Formula, Symmetry, Method, Remark, Result
ZnSnSeTe, R3m, DFT-PBE, doubtful, "unit-cell volume (hexagonal axes, Z = 3) 391.3 Å³"
Ir₂Co₃, Immm, DFT-PBE, -, unit-cell volume (Z = 2) 124.9 Å³; volume per atom 12.49 Å³
Mn5Os, P1, DFT-PBEsol, -, unit-cell volume 66.09 Å³; number of formula units Z 1
NaLiVBiO6, R3, AM05, -, unit-cell volume (hexagonal axes) 375.7 Å³; number of formula units Z 3